First-principles data

1. Cu2CoSnS4 [Fmm2]: GGA-PBEsol cell volume V (Z = 4) 598.2 Å³, volume per atom 18.69 Å³
2. TiZr₂Zn₃ [#123]: HISS cell volume V (6 atoms) 104.0 Å³
3. Na₂SO₄-V: HSE06+D3 cell volume V 678.7 Å³, number of formula units Z 8
4. hexagonal InGaO3 [P63/mmc]: GGA-PBE cell volume V (Z = 2) 119.7 Å³
5. BaMgAg₂As₂O₈ [#147]: MACE-MPA-0 (machine-learned potential) cell volume V 199.5 Å³, number of formula units Z 1
6. Ca₂Bi [#139]: r2SCAN+rVV10 cell volume V 391.2 Å³, number of formula units Z 4
7. NiGe₂ [#64]: r²SCAN cell volume V 355.7 Å³, number of atoms in the cell 24, volume per atom 14.82 Å³
8. Li2BeSiO4 [Pc]: r²SCAN cell volume V (Z = 2) 140.5 Å³
9. Ta₄WC₅ [#12]: GGA-PBEsol cell volume V (20 atoms) 216.4 Å³
10. NaVO₂(OH)₂ [#5]: r²SCAN cell volume V (16 atoms) 185.9 Å³, volume per atom 11.62 Å³
11. RbNbS₃ [#38]: PET-OMAD-S (machine-learned potential) cell volume V 235.2 Å³, number of atoms in the cell 10, volume per atom 23.52 Å³
12. Zn₈S₅Se₂Te [#156]: PET-OMAD-S (machine-learned potential) cell volume V 336.0 Å³, number of formula units Z 1
13. TaW₂MoSi₈ [#65]: r2SCAN+SOC cell volume V (Z = 2) 327.5 Å³, volume per atom 13.65 Å³
14. RaAcAu₃Pb [#156]: GGA-PBEsol cell volume V (Z = 1) 173.5 Å³, volume per atom 28.91 Å³
15. ScCo₅Ga₇ [#44]: r²SCAN cell volume V (26 atoms) 352.6 Å³, volume per atom 13.56 Å³
16. MgBe4S2Se3 [Imm2]: GGA-PBEsol cell volume V (Z = 2) 345.8 Å³